At the r²SCAN level, LiH (Fm-3m) shows a formation energy of -0.47 eV per atom. When it is measured, the formation enthalpy is -21.6 kcal/mol (298 K, calorimetry).
At the r²SCAN level, BiRh2Mg (Fm-3m) shows a formation energy of -0.29 eV per atom.
At the PBEsol level, CuIrW (P4/nmm) shows a formation energy of -0.02 eV per atom.
At the r²SCAN level, NaY2IrO6 (P21/c) shows a formation energy of -2.52 eV per atom.